Simulation summary

CeCO (space group C2/m, monoclinic)
functional: DFT (PBEsol)
unit cell volume (Z = 4): 172.2 Å³

YPd2 (space group Imma)
functional: DFT (PBE)
unit cell volume (Z = 4): 242.0 Å³

Na2CdZnP2 (space group Pmmn, orthorhombic)
functional: hybrid DFT (HSE06)
unit cell volume: 260.6 Å³
number of formula units Z: 2
volume per atom: 21.72 Å³

LiGd2MgAl2 (space group C2/m, monoclinic)
functional: DFT (r2SCAN)
unit cell volume (Z = 2): 267.5 Å³

Cs2CeNi3S6 (space group Fmmm, orthorhombic)
functional: r2SCAN+rVV10
unit cell volume (Z = 8): 2361 Å³

TaS2H (space group R3m, rhombohedral)
functional: PET-OMAD-S+D3(BJ) (machine-learned potential)
unit cell volume (hexagonal axes, Z = 3): 166.5 Å³

hcp La (space group P6_3/mmc, hexagonal)
functional: DFT (PBEsol)
unit cell volume: 68.97 Å³
number of atoms in the cell: 2
volume per atom: 34.48 Å³

ZnSnP2 (space group P-4m2, tetragonal)
functional: DFT (r2SCAN)
unit cell volume (Z = 1): 90.32 Å³
volume per atom: 22.58 Å³